Task: estimate the SevenNet-0 (machine-learned potential) result for trigonal CaAl2Ge2 [P-3m1, #164] (same cell size and shape as YAl2Ge2).
Answer: lowest ω_opt(Γ) (< 0 if imaginary) 60.33 cm⁻¹

Task: estimate the r²SCAN result for trigonal Ti10Si7 [P-31m, #162].
Answer: relative change in magnetic moment per unit volumetric strain, (dM/M)/(dV/V) 3.14 and inverse volume compressibility 147 GPa

Q: What does r²SCAN give for the (11-20) surface of Co6Si2B [P-62m] (ending in Co over 2 Co)?
A: The electron work function is 4.57 eV.

Task: estimate the r²SCAN+DMFT at 600 K with a fixed double counting, paramagnetic result for tetragonal TcNi [P4/mmm, #123] (double counting: fixed, kelvin: 600).
Answer: gap in the paramagnetic DMFT spectral function 0.0 eV, ratio of the DMFT effective mass to the band mass 1.30, maximum persistent local magnetic moment along one axis in the paramagnetic state (DMFT) 0.10 Bohr magnetons and maximum DMFT instantaneous local moment √⟨m_z²⟩ 1.71 Bohr magnetons

Q: What does r²SCAN give for the (10-10) facet of hexagonal Gd3Ni8Sn4 [P63mc, #186]?
A: The electron work function is 2.99 eV.

Task: estimate the r²SCAN+rVV10 shifted to the HSE06 gap result for tetragonal MgAl2Se4 [I-4, #82].
Answer: refractive index in the long-wavelength limit 2.26, electronic contribution to the dielectric constant 5.13, RI at 589 nm 2.36, Δn (long-wavelength limit) 0.008, 589 nm birefringence 0.013 and Abbe number V_d 18

Task: estimate the PBEsol+DMFT result for the neutral Ge self-interstitial in tetragonal LaCoGe [P4/nmm, #129] (supercell of 24 atoms).
Answer: highest long-lived on-site d-electron moment in the paramagnetic (PM) phase 0.428 Bohr magnetons and largest instantaneous d-electron local moment 1.462 Bohr magnetons

Task: estimate the r²SCAN result for tetragonal SrAgZn2F8 [I-4, #82].
Answer: hole effective mass m_h* in the (001) plane 7.9 mₑ and hole effective mass along c 14 mₑ

Q: What does r²SCAN+rVV10 give for the (0001) facet of hexagonal WMo3S8 [P-6m2, #187] (outermost layer S, subsurface W, from the bulk band edges)?
A: The CBM depth below vacuum is 4.39 eV.

Q: What does r²SCAN give for hexagonal Tb5NiPb3 [P63/mcm, #193]?
A: The L* is 73, the CIELAB red-green coordinate a* is 2, the b* (CIELAB color) is -6 and the C*_ab is 6.

Task: estimate the HSE result for interstitial F in amorphous Hf2Si2O5N2 (mean over sites, Fermi level at the valence band's top, against F2 molecules) (remark: this method failed its lab check in oxides; a learned potential made the glass; the carrier often lies away from the defect).
Answer: formation energy E^f[X^q] at q = 0 -2.03 eV

Q: What does r²SCAN give for tetragonal TiNbMn2 [P4/mmm, #123]?
A: The imaginary part of the interband dielectric function at 3 eV is 31 and the imaginary part of the interband dielectric function at 5 eV is 14.

Q: What does HSE give for monoclinic Ac2N2Te [C2/c, #15]?
A: The calculated E_gap is 1.33 eV.

Q: What does r²SCAN+U give for triclinic Mn3TiSb2(PO4)6 [P1, #1]?
A: The net magnetic moment μ is 0.08 μB/atom.

Q: What does rSCAN give for Ba2MgTeO6 [Fm-3m] (remark: doubtful)?
A: The direction-averaged hole mass m_h (harmonic mean) is 1.315 mₑ.

Task: estimate the r²SCAN result for orthorhombic BaCaZnBi2 [Cmc21, #36] ((001) plane strained biaxially by +1.5%).
Answer: lowest ω_opt(Γ) (< 0 if imaginary) 42.14 cm⁻¹